Calculated properties

According to r2SCAN+rVV10, C14H10N4O3 (P-1, no. 2) has an energy above the hull (EAH) of 334 meV atom⁻¹, a cohesion energy of 5.20 eV atom⁻¹ and a ρ_calc of 1.61 g cm⁻³.
According to DFT (r2SCAN), CaCrTeO6 (P-31c, no. 163) has an energy above the hull (EAH) of 17 meV atom⁻¹, a cohesion energy of 4.81 eV atom⁻¹, a ρ_calc of 4.65 g cm⁻³ and a DFT+SOC formation energy of -2.039 eV atom⁻¹.
According to DFT (r2SCAN), NaTlMgF6 (P42nm, no. 102) has an energy above the hull (EAH) of 21 meV atom⁻¹, a cohesion energy of 3.97 eV atom⁻¹, a ρ_calc of 5.01 g cm⁻³ and a DFT+SOC formation energy of -2.827 eV atom⁻¹.
At the DFT (r2SCAN) level, AgCuF5 (P-1, no. 2) shows an energy above the hull (EAH) of 0.0 meV atom⁻¹, a cohesion energy of 3.12 eV atom⁻¹ and a ρ_calc of 4.79 g cm⁻³.